Task: estimate the DFT (r2SCAN) result for ScPtGa5 intermetallic (P4/mmm).
Answer: imaginary part of the interband dielectric function at 0.5 eV 43, imaginary part of the interband dielectric function at 0.75 eV 31, imaginary part of the interband dielectric function at 1 eV 28, imaginary part of the interband dielectric function at 1.25 eV 24, imaginary part of the interband dielectric function at 1.5 eV 22 and imaginary part of the interband dielectric function at 2 eV 26

Q: What does r2SCAN+rVV10 give for GeSeY2 (I4_1/amd)?
A: The imaginary part of the interband dielectric function at 3 eV is 9.2 and the imaginary part of the interband dielectric function at 5 eV is 8.0.

Task: estimate the DFT (r2SCAN) result for BaSrZnIn intermetallic (F-43m).
Answer: imaginary part of the interband dielectric function at 3 eV 4.5 and imaginary part of the interband dielectric function at 5 eV 4.2

Q: What does DFT (r2SCAN) give for nickel indium arsenide (Ni2InAs) (Pbcm)?
A: The imaginary part of the interband dielectric function at 3 eV is 12 and the imaginary part of the interband dielectric function at 5 eV is 8.2.

Q: What does DFT (r2SCAN) give for tantalum tungsten boride (TaWB2) (Pmc2_1)?
A: The imaginary part of the interband dielectric function at 3 eV is 16 and the imaginary part of the interband dielectric function at 5 eV is 12.

Task: estimate the DFT (r2SCAN) result for InSSeZr (R3m).
Answer: imaginary part of the interband dielectric function at 0.5 eV 20, imaginary part of the interband dielectric function at 0.75 eV 24, imaginary part of the interband dielectric function at 1 eV 22, imaginary part of the interband dielectric function at 1.25 eV 10, imaginary part of the interband dielectric function at 1.5 eV 3.0 and imaginary part of the interband dielectric function at 2 eV 5.1

Task: estimate the DFT (r2SCAN) result for titanium platinum germanide (Ti2Pt8Ge) (Immm).
Answer: imaginary part of the interband dielectric function at 0.5 eV 36, imaginary part of the interband dielectric function at 0.75 eV 34, imaginary part of the interband dielectric function at 1 eV 39, imaginary part of the interband dielectric function at 1.25 eV 37, imaginary part of the interband dielectric function at 1.5 eV 37 and imaginary part of the interband dielectric function at 2 eV 32

Q: What does DFT (r2SCAN) give for Sc2HfRu3 intermetallic (P4/mmm)?
A: The imaginary part of the interband dielectric function at 3 eV is 14 and the imaginary part of the interband dielectric function at 5 eV is 14.

Task: estimate the DFT (r2SCAN) result for La2IrGa2 intermetallic (C2/m).
Answer: imaginary part of the interband dielectric function at 0.5 eV 72, imaginary part of the interband dielectric function at 0.75 eV 45, imaginary part of the interband dielectric function at 1 eV 34, imaginary part of the interband dielectric function at 1.25 eV 27, imaginary part of the interband dielectric function at 1.5 eV 23 and imaginary part of the interband dielectric function at 2 eV 14

Task: estimate the DFT (r2SCAN) result for Hf10NbAlSb4 (I422).
Answer: imaginary part of the interband dielectric function at 3 eV 14 and imaginary part of the interband dielectric function at 5 eV 9.6

Q: What does r2SCAN+rVV10 give for GeSbSe2Y4 (P2/m)?
A: The imaginary part of the interband dielectric function at 3 eV is 8.3 and the imaginary part of the interband dielectric function at 5 eV is 8.3.

Task: estimate the DFT (r2SCAN) result for barium platinum germanide (BaPtGe2) (Cmcm).
Answer: imaginary part of the interband dielectric function at 3 eV 9.8 and imaginary part of the interband dielectric function at 5 eV 6.6

Q: What does DFT (r2SCAN) give for Au4Al2Sn intermetallic (R-3m)?
A: The imaginary part of the interband dielectric function at 0.5 eV is 103, the imaginary part of the interband dielectric function at 0.75 eV is 66, the imaginary part of the interband dielectric function at 1 eV is 58, the imaginary part of the interband dielectric function at 1.25 eV is 59, the imaginary part of the interband dielectric function at 1.5 eV is 46 and the imaginary part of the interband dielectric function at 2 eV is 25.

Task: estimate the DFT (r2SCAN) result for MgGa2Al (Pnma).
Answer: imaginary part of the interband dielectric function at 0.5 eV 125, imaginary part of the interband dielectric function at 0.75 eV 107, imaginary part of the interband dielectric function at 1 eV 95, imaginary part of the interband dielectric function at 1.25 eV 81, imaginary part of the interband dielectric function at 1.5 eV 61 and imaginary part of the interband dielectric function at 2 eV 39

Task: estimate the DFT (r2SCAN) result for hafnium platinum nitride (Hf4PtN2) (Cmcm).
Answer: imaginary part of the interband dielectric function at 0.5 eV 52, imaginary part of the interband dielectric function at 0.75 eV 45, imaginary part of the interband dielectric function at 1 eV 28, imaginary part of the interband dielectric function at 1.25 eV 22, imaginary part of the interband dielectric function at 1.5 eV 17 and imaginary part of the interband dielectric function at 2 eV 14

Task: estimate the DFT (r2SCAN) result for Y2AlSn2 intermetallic (Immm).
Answer: imaginary part of the interband dielectric function at 3 eV 14 and imaginary part of the interband dielectric function at 5 eV 9.3

Q: What does DFT (r2SCAN) give for yttrium iridium phosphide (YIrP) (I4_1md)?
A: The imaginary part of the interband dielectric function at 3 eV is 9.5 and the imaginary part of the interband dielectric function at 5 eV is 8.2.

Q: What does r2SCAN+rVV10 give for SSbSn4Te2 (P2/m)?
A: The imaginary part of the interband dielectric function at 3 eV is 15 and the imaginary part of the interband dielectric function at 5 eV is 3.4.

Task: estimate the DFT (r2SCAN) result for RhPt5Zn4 intermetallic (P4/mmm).
Answer: imaginary part of the interband dielectric function at 3 eV 12 and imaginary part of the interband dielectric function at 5 eV 6.1

Q: What does DFT (r2SCAN) give for Ag2AuZn2 intermetallic (Immm)?
A: The imaginary part of the interband dielectric function at 0.5 eV is 36, the imaginary part of the interband dielectric function at 0.75 eV is 23, the imaginary part of the interband dielectric function at 1 eV is 25, the imaginary part of the interband dielectric function at 1.25 eV is 29, the imaginary part of the interband dielectric function at 1.5 eV is 21 and the imaginary part of the interband dielectric function at 2 eV is 12.

Q: What does DFT (r2SCAN) give for Sr2Ag4Ga3Ge (P-4m2)?
A: The imaginary part of the interband dielectric function at 0.5 eV is 76, the imaginary part of the interband dielectric function at 0.75 eV is 58, the imaginary part of the interband dielectric function at 1 eV is 36, the imaginary part of the interband dielectric function at 1.25 eV is 31, the imaginary part of the interband dielectric function at 1.5 eV is 21 and the imaginary part of the interband dielectric function at 2 eV is 12.

Q: What does DFT (r2SCAN) give for LaPdIn (P-62m)?
A: The imaginary part of the interband dielectric function at 0.5 eV is 52, the imaginary part of the interband dielectric function at 0.75 eV is 31, the imaginary part of the interband dielectric function at 1 eV is 25, the imaginary part of the interband dielectric function at 1.25 eV is 28, the imaginary part of the interband dielectric function at 1.5 eV is 24 and the imaginary part of the interband dielectric function at 2 eV is 20.

Q: What does DFT (r2SCAN) give for Ga7Al2 (P-31m)?
A: The imaginary part of the interband dielectric function at 3 eV is 3.6 and the imaginary part of the interband dielectric function at 5 eV is 0.77.

Q: What does DFT (r2SCAN) give for SrMgCuZn2 intermetallic (Imm2)?
A: The imaginary part of the interband dielectric function at 3 eV is 5.6 and the imaginary part of the interband dielectric function at 5 eV is 2.8.

Task: estimate the DFT (r2SCAN) result for Pd2Zn6Al intermetallic (C2/m).
Answer: imaginary part of the interband dielectric function at 3 eV 15 and imaginary part of the interband dielectric function at 5 eV 5.3

Q: What does DFT (r2SCAN) give for erbium copper silicide (Er3Cu4Si4) (Immm)?
A: The imaginary part of the interband dielectric function at 0.5 eV is 38, the imaginary part of the interband dielectric function at 0.75 eV is 19, the imaginary part of the interband dielectric function at 1 eV is 16, the imaginary part of the interband dielectric function at 1.25 eV is 15, the imaginary part of the interband dielectric function at 1.5 eV is 16 and the imaginary part of the interband dielectric function at 2 eV is 20.

Q: What does DFT (r2SCAN) give for Ba3Pd2Ag intermetallic (R-3c)?
A: The imaginary part of the interband dielectric function at 0.5 eV is 17, the imaginary part of the interband dielectric function at 0.75 eV is 18, the imaginary part of the interband dielectric function at 1 eV is 21, the imaginary part of the interband dielectric function at 1.25 eV is 13, the imaginary part of the interband dielectric function at 1.5 eV is 13 and the imaginary part of the interband dielectric function at 2 eV is 7.7.

Task: estimate the DFT (r2SCAN) result for scandium zirconium selenide (ScZrSe3) (C2/m).
Answer: imaginary part of the interband dielectric function at 0.5 eV 4.7, imaginary part of the interband dielectric function at 0.75 eV 1.8, imaginary part of the interband dielectric function at 1 eV 2.5, imaginary part of the interband dielectric function at 1.25 eV 4.2, imaginary part of the interband dielectric function at 1.5 eV 4.5 and imaginary part of the interband dielectric function at 2 eV 2.6

Q: What does DFT (r2SCAN) give for gold zinc germanide (Au8ZnGe2) (C2/m)?
A: The imaginary part of the interband dielectric function at 0.5 eV is 136, the imaginary part of the interband dielectric function at 0.75 eV is 86, the imaginary part of the interband dielectric function at 1 eV is 56, the imaginary part of the interband dielectric function at 1.25 eV is 42, the imaginary part of the interband dielectric function at 1.5 eV is 30 and the imaginary part of the interband dielectric function at 2 eV is 17.

Task: estimate the r2SCAN+rVV10 result for barium rhodium antimonide (BaRhSb2) (Cmcm).
Answer: imaginary part of the interband dielectric function at 3 eV 7.9 and imaginary part of the interband dielectric function at 5 eV 8.7

Q: What does DFT (r2SCAN) give for strontium copper silver nitride (Sr4CuAgN2) (Amm2)?
A: The imaginary part of the interband dielectric function at 0.5 eV is 3.1, the imaginary part of the interband dielectric function at 0.75 eV is 1.3, the imaginary part of the interband dielectric function at 1 eV is 4.9, the imaginary part of the interband dielectric function at 1.25 eV is 18, the imaginary part of the interband dielectric function at 1.5 eV is 16 and the imaginary part of the interband dielectric function at 2 eV is 13.

Q: What does DFT (r2SCAN) give for Sc6GaAs2Se3 (C2/m)?
A: The imaginary part of the interband dielectric function at 0.5 eV is 19, the imaginary part of the interband dielectric function at 0.75 eV is 14, the imaginary part of the interband dielectric function at 1 eV is 15, the imaginary part of the interband dielectric function at 1.25 eV is 14, the imaginary part of the interband dielectric function at 1.5 eV is 12 and the imaginary part of the interband dielectric function at 2 eV is 9.9.